Computed values

- Zr5Al2Te2 (Cmce): r²SCAN formation energy relative to the convex hull 0.0 meV per atom, cohesive energy E$_c$ 5.23 eV per atom, DOS at E$_F$ 0.42 per eV per atom, Sommerfeld parameter γ from the bare DOS at E$_F$ 9.00 mJ/(mol K²), crystallographic density D$_x$ 6.44 g/cm3, SOC-corrected formation energy -0.758 eV per atom
- ScHfRhGa (P4mm): r²SCAN formation energy relative to the convex hull 88 meV per atom, cohesive energy E$_c$ 5.42 eV per atom, DOS at E$_F$ 0.49 per eV per atom, Sommerfeld parameter γ from the bare DOS at E$_F$ 4.60 mJ/(mol K²), crystallographic density D$_x$ 9.26 g/cm3, SOC-corrected formation energy -0.752 eV per atom
- Y$_2$B$_3$C$_2$ (Cmmm): r²SCAN formation energy relative to the convex hull 3 meV per atom, cohesive energy E$_c$ 6.61 eV per atom, DOS at E$_F$ 0.29 per eV per atom, Sommerfeld parameter γ from the bare DOS at E$_F$ 4.83 mJ/(mol K²), crystallographic density D$_x$ 4.59 g/cm3
- La$_4$AsTe$_3$ (R$\bar{3}$m): r2SCAN+rVV10 formation energy relative to the convex hull 7 meV per atom, cohesive energy E$_c$ 5.31 eV per atom, DOS at E$_F$ 0.50 per eV per atom, Sommerfeld parameter γ from the bare DOS at E$_F$ 9.36 mJ/(mol K²), crystallographic density D$_x$ 6.45 g/cm3, SOC-corrected formation energy -1.865 eV per atom
- Mg$_8$CuAg$_2$ (C2/m): r²SCAN formation energy relative to the convex hull 42 meV per atom, cohesive energy E$_c$ 2.20 eV per atom, DOS at E$_F$ 0.30 per eV per atom, Sommerfeld parameter γ from the bare DOS at E$_F$ 7.9 mJ/(mol K²), crystallographic density D$_x$ 3.64 g/cm3
- Hf$_2$BCl$_2$ (R$\bar{3}$m): r2SCAN+rVV10 formation energy relative to the convex hull 0.0 meV per atom, cohesive energy E$_c$ 6.08 eV per atom, DOS at E$_F$ 0.20 per eV per atom, Sommerfeld parameter γ from the bare DOS at E$_F$ 2.40 mJ/(mol K²), crystallographic density D$_x$ 7.85 g/cm3, SOC-corrected formation energy -1.614 eV per atom
- MnRhGe (Ima2): r²SCAN formation energy relative to the convex hull 0.0 meV per atom, cohesive energy E$_c$ 4.71 eV per atom, DOS at E$_F$ 0.37 per eV per atom, Sommerfeld parameter γ from the bare DOS at E$_F$ 2.61 mJ/(mol K²), crystallographic density D$_x$ 8.68 g/cm3
- CsPdH$_2$ (Cmcm): r²SCAN formation energy relative to the convex hull 0.0 meV per atom, cohesive energy E$_c$ 2.69 eV per atom, DOS at E$_F$ 0.13 per eV per atom, Sommerfeld parameter γ from the bare DOS at E$_F$ 1.20 mJ/(mol K²), crystallographic density D$_x$ 4.50 g/cm3
- Ta$_2$WZn (P4/mmm): r²SCAN formation energy relative to the convex hull 78 meV per atom, cohesive energy E$_c$ 6.39 eV per atom, DOS at E$_F$ 0.29 per eV per atom, Sommerfeld parameter γ from the bare DOS at E$_F$ 2.72 mJ/(mol K²), crystallographic density D$_x$ 15.49 g/cm3, SOC-corrected formation energy -0.046 eV per atom
- Gd$_3$Ni$_6$Si$_2$ (Im$\bar{3}$m): r²SCAN formation energy relative to the convex hull 0.0 meV per atom, cohesive energy E$_c$ 5.07 eV per atom, DOS at E$_F$ 0.32 per eV per atom, Sommerfeld parameter γ from the bare DOS at E$_F$ 8.4 mJ/(mol K²), crystallographic density D$_x$ 8.69 g/cm3
- Ca$_2$InBi$_5$ (I4/mmm): r2SCAN+rVV10 formation energy relative to the convex hull 78 meV per atom, cohesive energy E$_c$ 2.91 eV per atom, DOS at E$_F$ 0.48 per eV per atom, Sommerfeld parameter γ from the bare DOS at E$_F$ 9.12 mJ/(mol K²), crystallographic density D$_x$ 8.71 g/cm3, SOC-corrected formation energy -0.429 eV per atom
- Sc$_6$C$_2$NSe$_3$ (C2/m): r²SCAN formation energy relative to the convex hull 22 meV per atom, cohesive energy E$_c$ 5.89 eV per atom, DOS at E$_F$ 0.22 per eV per atom, Sommerfeld parameter γ from the bare DOS at E$_F$ 6.4 mJ/(mol K²), crystallographic density D$_x$ 4.72 g/cm3